Computed values

Compound  Symmetry  System  Theory  Result
AgGaS2  Pna21  Ag vacancy, in the growth that favours it most  r2SCAN with HSE06 band edges  formation energy with Fermi level in mid gap 0.07 eV
ilmenite-type lithium metatantalate  #148  -  DFT (r2SCAN)  elastic constant (C15) -7.0 GPa